First-principles data

| Crystal | Symmetry | Theory | Remark | vl [km s⁻¹] | Shear wave velocity [km s⁻¹] | Debye velocity [km s⁻¹] | Debye temperature [K] | Minimum lattice thermal conductivity [W/(m K)] |
|---|---|---|---|---|---|---|---|---|
| Ag4ZnPd3O8 | C2/m | DFT-r2SCAN | metallic, and in good metals electrons carry most of the heat | 4.72 | 1.83 | 2.07 | 262 | 0.84 |